Computed values

According to r2SCAN, tetragonal TiMnCoGe (space group P42/mmc) has a maximum local moment m_max of 2.85 Bohr magnetons, a μ_0M_s of 0.71 T, a spin polarization ratio at the Fermi energy (absolute value) of 13 % and an energy change from FM to the most stable non-FM ordering of 13 meV per magnetic atom.

According to r2SCAN, orthorhombic Nb2Ni3Sb3 (space group Imm2) has a calculated density of 7.86 g/cm3, an atomisation energy per atom of 4.65 eV/atom and a density of states at the Fermi level of 0.59 per eV per atom.

According to r2SCAN+rVV10, elpasolite CLLC has an atomic volume of 29.9 Å^3/atom.

At the PBEsol level, cubic Na3Li5O4 (space group P-43m) shows an electron effective mass of 0.49 m0.

According to r2SCAN, β′-CuZn has a modulus of rigidity of 40 GPa and a Young's modulus E of 110 GPa. Experimentally, it has a shear modulus of 36.9 GPa (298 K, Hill average of single-crystal elastic constants, ultrasonic). Experimentally, CuZn (bcc) has a Young's modulus of 98.067 GPa (polycrystal).

According to r2SCAN, FeB-type HfSi (space group Pnma) has a bulk modulus B0 of 160 GPa.

At the r2SCAN level, Li2SnSb (space group Fm-3m) shows an atomic volume of 20.8 Å^3/atom.

According to r2SCAN+D4, C12N8S2 (space group C2/m) has a calculated density of 1.67 g/cm3 and an E_compound − E_competing phases of 454 meV per atom.

At the PBEsol level, Ba (space group Fm-3m) shows a density of states within about 0.4 eV of the Fermi energy of 1.698 states/eV per atom, a Drude plasma energy ħω_p averaged over directions of 2.924 eV, an orientationally averaged ρλ figure of merit of 19.95 10⁻¹⁶ Ω m² and a total energy with respect to the body-centered cubic phase of 15.65 meV per atom.

At the PBE level, monoclinic SrCaSc2O5 (space group C2/m) shows a net magnetic moment μ of 0.00 μ_B/atom.

According to r2SCAN+U, orthorhombic nickel sulfate (space group Cmcm) has a calculated density of 4.00 g/cm3. Measurements on it find a density of 4.01 g/cm³ (orthorhombic, 298 K).

According to r2SCAN, wurtzite boron phosphide (P = 8 GPa) has a computed electronic band gap of 1.00 eV. Experiment gives BP (F-43m) at ambient pressure a band gap of 2.1 eV.

According to PBEsol, tetragonal SrBe2Ge2 (space group I4/mmm) has a computed electronic band gap of 0.00 eV.

According to the Bethe-Salpeter equation (on r2SCAN's bands), LuBiWO6 (space group Cc) has a Bethe-Salpeter binding energy Eb of the first singlet exciton of 0.694 eV, an energy of the first non-dark singlet exciton relative to the lowest singlet of 0.000 meV and an exciton singlet–triplet splitting of 90.1 meV.

According to PBEsol+DMFT at 600 K with a fixed double counting, paramagnetic, monoclinic CoNi5Ga (space group Cm) (double counting: fixed, kelvin: 600) has an Eg (DMFT, paramagnetic) of 0.0 eV, a mass enhancement m*/m from DFT+DMFT of 2.2, a DMFT Sommerfeld coefficient Cel/T per formula unit of 95.9 mJ/(mol K²), a maximum single-axis long-lived local moment of the paramagnetic phase from DMFT of 1.1 Bohr magnetons and a highest DMFT-calculated instantaneous local moment along the quantization axis of 1.69 Bohr magnetons.

At the r2SCAN+D4 level, monoclinic (POCl3)(Cl2) (space group Cm) shows an atomic volume of 28.0 Å^3/atom.